Calculated properties

PtS3Te3Zr2 in Cm
functional: rVV10
unit cell volume (18 atoms): 464.2 Å³
volume per atom: 25.79 Å³

CdHgSe2Te2Zn2 in P2
functional: Stillinger-Weber (force field)
unit cell volume: 224.5 Å³
number of formula units Z: 1

YScRh2B4 in Pmn21
functional: DFT (PBE)
unit cell volume (16 atoms): 192.6 Å³
volume per atom: 12.04 Å³

Al3As2GaN2 in Cmm2
functional: DFT (r2SCAN)
unit cell volume: 253.6 Å³
number of atoms in the cell: 16

LaOsSc in P4/nmm
functional: HSE12
unit cell volume (6 atoms): 139.6 Å³

CoFe12Ni3 in Pm-3m
functional: DFT-LDA
unit cell volume: 169.7 Å³
number of formula units Z: 1

NbP2Ta in Pc
functional: DFT (PBEsol)
unit cell volume: 124.0 Å³
number of atoms in the cell: 8
volume per atom: 15.50 Å³

Al2SiZr in I-4m2
functional: DFT (r2SCAN)
unit cell volume (8 atoms): 131.4 Å³

lithium hexafluoroplatinate(IV) in P312
functional: DFT (r2SCAN)
unit cell volume: 97.83 Å³
number of formula units Z: 1

Co9MoTa2 in R3m
functional: DFT-LDA
unit cell volume (hexagonal axes, Z = 3): 398.2 Å³
volume per atom: 11.06 Å³

CdPb3Se6Sn2 in Cmmm
functional: DFT (PBEsol)
unit cell volume (24 atoms): 643.0 Å³
volume per atom: 26.79 Å³

MgZn2Zr in Amm2
functional: DFT-LDA
unit cell volume: 136.0 Å³
number of formula units Z: 2